At the r2SCAN + SOC level, C15 PrPt2 (remark: The undoped crystal's own electrons and holes change the coefficient by 10 μV/K or more up to 10²¹ per cm³ at 300 K, up to 10²¹ at 600 K and up to 10²¹ at 900 K, and the second set's often at heavier doping and lower temperature too. Those values hang on the overlap, and on giving electrons and holes the same relaxation time) shows a undoped conductivity over relaxation time (300 K) of 190 ×10¹⁸ per Ω m s, a undoped conductivity over relaxation time (600 K) of 190 ×10¹⁸ per Ω m s and a undoped conductivity over relaxation time (900 K) of 190 ×10¹⁸ per Ω m s. According to SevenNet-l3i5 (machine-learned potential), monoclinic Au3 Pt1 (C2/m) ((001) plane strained biaxially by +2.4%) has a lowest optical phonon at the zone centre (negative if imaginary) of 40.35 cm⁻¹. According to r2SCAN, tetragonal Ag4 Ba2 Mg1 Sn3 (P-4m2) has an interband ε2 (3 eV) of 9.0 and an interband ε2 (5 eV) of 5.6. At the r2SCAN level, hexagonal Ba1 Rh1 Zn1 (P-6m2) shows a resistivity times mean free path along worst axis of 53.1 ×10⁻¹⁶ Ω m². According to r2SCAN+rVV10, the (10-11) surface of Ba3TeS2 (P-3m1) (ending in half a plane of Te over Ba) has an outer atoms move out from slab middle (Te) of 0.30 Å. At the r2SCAN+rVV10 level, Im-3m Mo(100) on Fm-3m NdSb(100) shows a work of separation of 3.42 J/m², a shortest distance across of 2.91 Å and a contact potential of -0.0996 eV. According to r2SCAN, monoclinic P3 S2 Sc6 Se1 (C2/m) (remark: metallic, and in good metals electrons carry most of the heat) has a bulk over shear modulus of 1.44, a longitudinal sound speed of 7.14 km/s, a transverse sound speed of 4.29 km/s, a mean sound speed of 4.75 km/s, a Debye temperature of 532 K and a minimum lattice thermal conductivity of 1.2 W/(m K). At the r2SCAN level, LaIrAl11 (C2/m) shows a plasma frequency of 5.32 eV, a rms Fermi velocity of 7.00 ×10⁵ m/s, a resistivity times mean free path of 13.3 ×10⁻¹⁶ Ω m², a lowest plasma frequency of 4.28 eV, a highest plasma frequency of 6.18 eV and a resistivity times mean free path along best axis of 10.1 ×10⁻¹⁶ Ω m².